Simulation summary

Calculations on V$_4$SiTe$_8$ (F$\bar{4}$3m) with PBEsol+DMFT yield a γ of 108.62 mJ/(mol K²).